Computed values

crystal  space group  system  measured  functional  remark  result
CdIn2SnAs4  I-42m  -  -  r2SCAN with spin–orbit coupling  The undoped crystal's own electrons and holes change the coefficient by 10 μV/K or more up to 10¹⁹ per cm³ at 300 K, up to 10¹⁹ at 600 K and up to 10²⁰ at 900 K, and the second set's often at heavier doping and lower temperature too. Those values, of which some even have their sign reversed, hang on the gap, and on giving electrons and holes the same relaxation time. r2SCAN usually makes a gap too narrow. HSE06 gives these bands a gap of 0.30 eV  intrinsic conductivity per unit relaxation time (σ/τ) at T = 300 K 0.32 ×10¹⁸ per Ω m s; intrinsic conductivity per unit relaxation time (σ/τ) at T = 600 K 0.92 ×10¹⁸ per Ω m s; intrinsic conductivity per unit relaxation time (σ/τ) at T = 900 K 1.8 ×10¹⁸ per Ω m s
Pd₃Se(112) surface  Cmcm  outermost layer Pd, subsurface Se  -  r2SCAN meta-GGA  -  workfunction 5.1 eV
O₁₂SeY₆  R-3  O self-interstitial (Oᵢ)  -  r2SCAN with HSE06 band edges  -  ZPL for capture of a valence-band hole (initial charge state -2) 2.02 eV
As₂NiU  P4/nmm  -  -  r2SCAN meta-GGA  -  average Bader charge of U 1.60 e; average Bader charge of Ni -0.09 e; average Bader charge of As -0.76 e
NiCuAl  Cmcm  -  -  r2SCAN meta-GGA  -  K_0 170 GPa
Ca₄O₈RuTi  Cmmm  -  -  r2SCAN meta-GGA  -  ρ_calc 4.122 g/cm^3; avg. NN distance r_NN 2.025 Å; length of lattice vector a 5.455 Å; unit-cell edge length b 11.82 Å; lattice parameter c 5.461 Å; Ca-site bond length averaged over the 9 nearest neighbours 2.611 Å
Cr₂Mn₃O₂₄P₆V  P1  -  -  r2SCAN+U  -  B/G ratio 2.85; speed of sound (longitudinal) 7.71 km s⁻¹; shear wave velocity 3.77 km s⁻¹; average elastic wave velocity v_m 4.24 km s⁻¹; Θ_D 555 K; minimum lattice contribution to the thermal conductivity 1.6 W/m-K
AlCu₃Ni₂  Cmmm  -  -  r2SCAN meta-GGA  -  spectral extent of optical hyperbolicity 0.00 eV; interband ε_2 averaged over 800–2500 nm 34
gadolinium molybdate  C2/c  -  Gd2Mo3O12 (orthorhombic, class mm2, Pba2): refractive index = 1.848 (single crystal, at 633 nm, in the basal plane, 300 K)  r2SCAN shifted to the HSE06 gap  -  refractive index at 589 nm for light polarized along b 2.12; refractive index at 589 nm for light polarized at 45° to a 2.19; principal refractive index at 589 nm (axis inclined 26° to c) 2.23
ZrCo2Ni4  I4/mmm  -  -  r2SCAN meta-GGA  -  formation enthalpy -0.2 eV per atom
KMnBr3  Pnma  at 300 K  -  r2SCAN+U+rVV10  -  lattice heat conductivity 0.88 W/m-K; lattice thermal conductivity κ_l in the absence of isotopic disorder 0.88 W/m-K; phonon thermal conductivity κ_ph in grains of size 100 nm 0.78 W/m-K; lattice component of thermal diffusivity 0.61 mm²/s; volumetric heat capacity at constant volume 1.44 MJ/(m³ K); heat-capacity-weighted anharmonic phonon linewidth as a percentage of frequency 4.7
Cu2ZnSiTe2S2  C2  Te vacancy  -  HSE06 hybrid DFT  -  ε(0/2+) − E_v 0.17 eV; E_c − ε(0/2+) 1.61 eV
Al₁₆Ru₇Sc₆(111) surface  Fm-3m  outermost layer 3 Al, subsurface Ru₄Al₂ and, on the other side, outermost layer 3 Sc, subsurface 3 Al  -  r2SCAN meta-GGA  -  mean specific surface energy 1.79 J/m^2; isotropic part of the mean tensile surface stress 1.6 N/m
Sr5AgIn4  P4/mmm  -  -  r2SCAN meta-GGA  -  σ_abs/V for a small spherical nanoparticle in water at λ = 400–700 nm 32 μm²/μm³; σ_abs/V for a small spherical nanoparticle in water at λ = 700–1350 nm 6.5 μm²/μm³
Ba3AuAg3  C2/m  (100) surface, 11.2 Å film  -  r2SCAN meta-GGA  -  density of states within about 0.2 eV of the Fermi energy 0.603 states/eV per atom
Ag₆PdZn₁₀  P-31m  -  -  r2SCAN meta-GGA  -  volume per atom 16 A^3/atom